MoNiB₂ [P2₁/m] was studied in DFT (r2SCAN), where its conventional cell volume equals 73.38 Å³, its number of atoms in the cell equals 8 and its volume per atom equals 9.173 Å³.
Ta₄FeZn [P4/mcc] was studied in PET-OMat-S (machine-learned potential), where its unit cell volume (Z = 2) equals 196.3 Å³ and its volume per atom equals 16.36 Å³.